DFT results

## MnTe2O5 (Pbcn)
r2SCAN+U results
Mn spin moment magnitude (with SOC): 4.25 Bohr magnetons

## Na4Sc3NpS8 (R-3m, No. 166)
r²SCAN results
Np spin moment magnitude (with SOC): 3.30 Bohr magnetons

## EuCuTeF (P4/nmm)
r²SCAN results
Eu spin moment magnitude (with SOC): 6.73 Bohr magnetons
net spin magnetisation including spin-orbit coupling: 6.98 μB per formula unit

## CsGdBeTe3 (Cmcm, No. 63)
r2SCAN+rVV10 results
Gd spin moment magnitude (with SOC): 6.99 Bohr magnetons

## NiRh5Pt4 (P4/mmm)
r²SCAN results
Ni spin moment magnitude (with SOC): 0.90 Bohr magnetons
net spin magnetisation including spin-orbit coupling: 0.98 μB per formula unit

## K4Ce3PaS8 (R-3m, No. 166)
r2SCAN+rVV10 results
Ce spin moment magnitude (with SOC): 1.05 Bohr magnetons
Pa spin moment magnitude (with SOC): 1.03 Bohr magnetons
net spin magnetisation including spin-orbit coupling: 4.83 μB per formula unit

## Rh2CrSn (I4/mmm, No. 139)
r²SCAN results
Cr spin moment magnitude (with SOC): 3.11 Bohr magnetons

## MnPt5Sn (P4/mmm)
r²SCAN results
Mn spin moment magnitude (with SOC): 4.05 Bohr magnetons
net spin magnetisation including spin-orbit coupling: 4.23 μB per formula unit

## silver(II) hexafluoroantimonate (P-1, No. 2)
r2SCAN+rVV10 results
Ag spin moment magnitude (with SOC): 0.62 Bohr magnetons

## Pb2US4I (C2/m)
r2SCAN+rVV10 results
U spin moment magnitude (with SOC): 1.08 Bohr magnetons

## Mn3PaSe6 (R3, No. 146)
r²SCAN results
Mn spin moment magnitude (with SOC): 4.26 Bohr magnetons
Pa spin moment magnitude (with SOC): 0.37 Bohr magnetons
net spin magnetisation including spin-orbit coupling: 13.98 μB per formula unit

## Hf2CoZn (P4/mmm, No. 123)
r²SCAN results
Co spin moment magnitude (with SOC): 1.55 Bohr magnetons

## LiCm2OsO6 (P21/c, No. 14)
r²SCAN results
absolute local spin moment on curium including SOC: 6.15 Bohr magnetons
Os spin moment magnitude (with SOC): 1.26 Bohr magnetons
net spin magnetisation including spin-orbit coupling: 10.75 μB per formula unit

## InCr2Te4 (Fd-3m, No. 227)
r2SCAN+rVV10 results
Cr spin moment magnitude (with SOC): 3.43 Bohr magnetons
net spin magnetisation including spin-orbit coupling: 6.78 μB per formula unit

## Fe5Pt6Cu (Cmmm)
r²SCAN results
Pt spin moment magnitude (with SOC): 0.43 Bohr magnetons
net spin magnetisation including spin-orbit coupling: 18.93 μB per formula unit

## CeHfV2O6 (P1, No. 1)
r2SCAN+U results
Ce spin moment magnitude (with SOC): 0.89 Bohr magnetons